Task: estimate the r2SCAN+rVV10 result for CuInGa$_4$Se$_8$ (#111).
Answer: m*$_{DOS}$ (electrons) 0.14 m_e, N$_C$ (300 K) 1.3e+18 cm⁻³, energy of the next conduction band above the lowest one 0.73 eV, hole effective mass m$_h$* 1.3 m_e, m$_h$* (DOS) 4.8 m_e and effective density of states in the valence band at room temperature 2.6e+20 cm⁻³

Q: What does r2SCAN meta-GGA give for Er$_4$O$_4$S$_3$ (#38)?
A: The heat of formation is -3.2 eV atom⁻¹.

Task: estimate the r2SCAN meta-GGA result for Fe$_6$RhSi (#123).
Answer: real permittivity ε′ at 633 nm -7.4 and imaginary part of the dielectric function at 633 nm 24

Task: estimate the r2SCAN+rVV10 result for CuIn2Se3I (Cm).
Answer: EFG V$_{zz}$ (Cu) 2.30 ×10²¹ V/m², η$_Q$(Cu) 0.43, magnitude of C$_Q$(Cu) 12.2 MHz, highest nuclear quadrupole resonance frequency of copper 6.31 MHz, EFG V$_{zz}$ (I) 51.4 ×10²¹ V/m² and η$_Q$(I) 0.67

Task: estimate the r2SCAN+D4 result for Ga$_2$SiS$_2$ (#164).
Answer: ρ 3.58 g/cm3 and formation energy with respect to competing phases 23 meV/atom

Task: estimate the r2SCAN+rVV10 result for C$_{10}$H$_{12}$N$_2$O$_3$S (#2).
Answer: average net Bader charge per C atom 0.21 e, average net Bader charge per H atom 0.09 e, average net Bader charge per O atom -1.33 e, average net Bader charge per N atom -1.43 e and average net Bader charge per S atom 3.68 e

Task: estimate the r2SCAN+rVV10 result for the 193Ir Mössbauer spectrum of FeIrSb6 (#12).
Answer: Ir Mössbauer shift δ (w.r.t. Ir metal) -0.36 mm/s

Task: estimate the r2SCAN meta-GGA result for NH$_4$AgBr$_3$ (#115).
Answer: EFG V$_{zz}$ (N) 0.06 ×10²¹ V/m², η$_Q$(N) 0.00, magnitude of C$_Q$(N) 0.028 MHz, highest nuclear quadrupole resonance frequency of nitrogen 0.021 MHz, EFG V$_{zz}$ (H) 3.04 ×10²¹ V/m² and η$_Q$(H) 0.00

Q: What does r2SCAN meta-GGA give for AlTa$_3$S$_6$ (#193)?
A: The ⟨V$_{Bader}$⟩(Al) is 4.6 Å3, the ⟨V$_{Bader}$⟩(Ta) is 13.4 Å3 and the ⟨V$_{Bader}$⟩(S) is 21.5 Å3.

Task: estimate the r2SCAN meta-GGA result for Cs2WI6 (Fm-3m).
Answer: ν (Hill average) 0.280, aggregate compressional wave velocity V$_P$ 1.897 km s⁻¹, polycrystalline shear wave velocity 1.050 km s⁻¹ and θ$_D$ from the mean sound velocity 99.49 K

Q: What does r2SCAN meta-GGA give for Pd$_{14}$PtIn (#38)?
A: The N(E$_F$) including spin-orbit coupling is 1.32 per eV per atom.

Task: estimate the r2SCAN meta-GGA result for Ac$_3$GeS$_2$(103) surface (#71).
Answer: surface formation energy 0.6 J/m2